{"formula": "BaAg3Sn2", "sg": "C2/m", "xc": "r2SCAN", "states at the Fermi level per eV per atom of its element (Ba 5d)": 0.61, "states at the Fermi level per eV per atom of its element (Ag 4d)": 0.084, "states at the Fermi level per eV per atom of its element (Sn 5s)": 0.030, "states at the Fermi level per eV per atom of its element (Sn 5p)": 0.86}
{"formula": "Ti8CN4", "sg": "P-4m2, #115", "case": "W atom occupying a Ti lattice site (site 1 of 4), 1 in 16", "xc": "LDA", "remark": "doubtful: it includes the strain energy of another functional's geometry", "substitution energy [eV]": 1.66}
{"formula": "TiNbN2", "sg": "P4/mmm, #123", "case": "+0.8% biaxial strain in the (001) plane", "xc": "mBEEF", "density of states within about 0.2 eV of the Fermi level [states/eV per atom]": 0.460, "mean Fermi velocity [10⁵ m/s]": 7.986, "mean in-plane stress, positive in tension [GPa]": 5.342}
{"formula": "La2Pt3AlSn4", "sg": "P-4m2, #115", "xc": "r2SCAN", "states at Fermi level with spin-orbit coupling [per eV per atom]": 0.35}
{"formula": "CsRbRu2S4", "sg": "Cm, #8", "xc": "r2SCAN+rVV10", "magnetic moment [μB/atom]": 0.00}
{"formula": "monoclinic AgO", "case": "(001)-oriented surface, outermost layer O, subsurface 2 Ag", "xc": "r2SCAN", "tensile surface stress averaged over directions [N/m]": 1.0}
{"formula": "AgInSe2", "sg": "R-3m", "xc": "r2SCAN with spin–orbit coupling", "remark": "The undoped crystal's own electrons and holes change the coefficient by 10 μV/K or more up to 10²¹ per cm³ at 300 K, up to 10²¹ at 600 K and up to 10²¹ at 900 K, and the second set's often at heavier doping and lower temperature too. Those values hang on the overlap, and on giving electrons and holes the same relaxation time. r2SCAN can close a real gap. HSE06 gives these bands a gap of 0.15 eV", "undoped Seebeck coefficient (a, 300 K) [μV/K]": 20, "undoped Seebeck coefficient (a, 600 K) [μV/K]": 22, "undoped Seebeck coefficient (a, 900 K) [μV/K]": 19, "undoped Seebeck coefficient (c, 300 K) [μV/K]": 51, "undoped Seebeck coefficient (c, 600 K) [μV/K]": 63, "undoped Seebeck coefficient (c, 900 K) [μV/K]": 62}
{"formula": "RhCu", "sg": "R-3m", "xc": "r2SCAN", "magnetic moment [μB/atom]": 0.19}
{"formula": "LaPd2Ge2", "sg": "I4/mmm, #139", "xc": "r2SCAN", "rms displacement along one axis at 298 K (La) [Å]": 0.084, "rms displacement along one axis at 298 K (Pd) [Å]": 0.113, "rms displacement along one axis at 298 K (Ge) [Å]": 0.097}
{"formula": "HfNi4Ir", "sg": "F-43m", "xc": "r2SCAN with spin–orbit coupling", "orbital moments (spins along a, Hf) [μB]": -0.006, "orbital moments (spins along a, Ni) [μB]": 0.006, "orbital moments (spins along a, Ir) [μB]": 0.085}
{"formula": "ZrMoAl", "sg": "Imma, #74", "xc": "r2SCAN", "reflectance (450 nm) [%]": 56, "reflectance (550 nm) [%]": 58, "reflectance (633 nm) [%]": 60, "reflectance (650 nm) [%]": 61}
{"formula": "NH4NaPO3F·H2O", "sg": "Pc, #7", "xc": "r2SCAN+rVV10", "hole density of states mass [m_e]": 16, "effective density of valence states at 300 K [per cm³]": 1.6e+21, "distance to the next valence band [eV]": 0.00}
{"formula": "Li4Sr3Si2N6", "sg": "C2/m, #12", "xc": "r2SCAN+U ΔSCF, scaled to measurement", "estimated energy of Ce³⁺'s lowest 4f-5d absorption [eV]": 2.27}
{"formula": "molybdenite (MoS2)", "sg": "P6_3/mmc, #194", "case": "Ir atom occupying a Mo lattice site", "xc": "r2SCAN+rVV10 with HSE06 band edges", "unpaired electrons (charge +1)": 0.00, "unpaired electrons (charge 0)": 1, "unpaired electrons (charge -1)": 0.00}
{"formula": "Sr2ZnN2", "sg": "I4/mmm", "xc": "r2SCAN shifted to the HSE06 gap", "calculated onset above band gap [eV]": 0.57, "onset of direct absorption at 10 per μm [eV]": 2.59, "direct absorption at 589 nm [per μm]": 0.041, "efficiency of an ideal solar cell 0.5 μm thick by direct absorption [%]": 12.8}
{"formula": "Pt4Pd3Sb", "sg": "I4/mmm", "case": "(100) surface, 9.9 Å film", "xc": "HSE12s", "work function [eV]": 5.14}
{"formula": "LiMgPd2In2", "sg": "P-3m1", "xc": "r2SCAN", "plasma frequency [eV]": 6.10, "rms Fermi velocity [×10⁵ m/s]": 9.87, "resistivity times mean free path [×10⁻¹⁶ Ω m²]": 13.4, "lowest plasma frequency [eV]": 6.01, "highest plasma frequency [eV]": 6.15, "resistivity times mean free path along best axis [×10⁻¹⁶ Ω m²]": 13.3}
{"formula": "Nb2Ir3Ru3", "sg": "P-3m1, #164", "xc": "vdW-DF-C09", "density of states within about 0.4 eV of the Fermi level [states/eV per atom]": 0.979}
{"formula": "LaAlF6", "sg": "R-3m, #166", "xc": "r2SCAN shifted to the HSE06 gap", "onset of direct absorption at 1 per μm [eV]": 9.07, "calculated onset above band gap [eV]": 0.40, "onset of direct absorption at 10 per μm [eV]": 9.52, "direct absorption at 589 nm [per μm]": 0.00, "efficiency of an ideal solar cell 0.5 μm thick by direct absorption [%]": 0.0}
{"formula": "Na2Sr3PuO6", "sg": "C2/m, #12", "xc": "r2SCAN", "electron density of states mass [m_e]": 10, "effective density of conduction states at 300 K [per cm³]": 8.5e+20, "distance to the next conduction band of its spin [eV]": 0.48, "hole mass [m_e]": 15, "hole density of states mass [m_e]": 9.2, "effective density of valence states at 300 K [per cm³]": 7e+20}
{"formula": "FeCo2Zn", "sg": "P4/mmm, #123", "xc": "r2SCAN", "absorption of a small sphere in water (400 to 700 nm) [μm²/μm³]": 10, "absorption of a small sphere in water (700 to 1350 nm) [μm²/μm³]": 4.8}
{"formula": "Zr2TiN3", "sg": "P-3m1, #164", "xc": "r2SCAN", "volume [Å³/atom]": 11.2}
{"formula": "Sr3Ni2O6", "sg": "R-3c, #167", "case": "(10-11)-oriented surface, outermost layer half a plane of Ni, subsurface O", "xc": "r2SCAN+U", "mean surface energy [J/m²]": 1.34, "filled surface states above valence top [eV]": 0.54, "empty surface states below conduction bottom [eV]": 0.61, "mean tensile surface stress averaged over directions [N/m]": 0.8}
{"formula": "DyAgTe2", "sg": "P-42_1m, #113", "xc": "r2SCAN and r2SCAN+rVV10", "remark": "signs depend on the cell's orientation", "ions' part of the Pockels coefficient (r41) [pm/V]": 1.03, "ions' part of the Pockels coefficient (r63) [pm/V]": 0.19}
{"formula": "Na2ZnSiTe4", "sg": "I-42m, #121", "xc": "r2SCAN+rVV10", "energy above hull [meV/atom]": 29, "cohesive energy [eV/atom]": 2.95, "density [g/cm³]": 4.84, "formation energy with spin-orbit coupling [eV/atom]": -0.600}
{"formula": "Chevrel-phase SrMo6Se8", "xc": "r2SCAN", "mean interband ε2 from 800 to 2500 nm": 5.2}
{"formula": "Ga3AlAs2Sb2", "sg": "P3m1, #156", "case": "-3% biaxial strain in the (11-20) plane, other dimensions held", "xc": "optPBE-vdW", "remark": "without LO-TO splitting", "highest zone-center phonon [cm-1]": 359}
{"formula": "Rh4BiSb12", "sg": "Im-3", "xc": "r2SCAN", "mean Bader charge (Rh) [e]": -0.57, "mean Bader charge (Bi) [e]": 0.25, "mean Bader charge (Sb) [e]": 0.17}
{"formula": "Fr2RbGdCl6", "sg": "Fm-3m, #225", "xc": "r2SCAN+rVV10", "magnetisation [T]": 0.22}
{"formula": "TaNbN2", "sg": "P-3m1", "case": "+1.5% biaxial strain in the (11-20) plane", "xc": "MS-B86bl", "density of states within about 0.2 eV of the Fermi level [states/eV per atom]": 0.230, "energy relative to the unstrained cell [meV/atom]": 9.004, "mean in-plane stress, positive in tension [GPa]": 9.451}
{"formula": "Co4Al3Ge", "sg": "Pmmm, #47", "case": "(011)-oriented surface, outermost layer CoAl, subsurface CoGe and, on the other side, outermost layer CoAl, subsurface CoAl and CoGe", "xc": "r2SCAN", "mean surface energy [J/m²]": 2.47, "mean tensile surface stress averaged over directions [N/m]": 2.5}
{"formula": "CoGaGe", "sg": "F-43m, #216", "xc": "HSE06", "calculated band gap [eV]": 0.00}